Task: estimate the GGA-PBEsol result for Sc₂BiSbO₈ (space group #65).
Answer: volume of the conventional unit cell (24 atoms) 297.4 Å³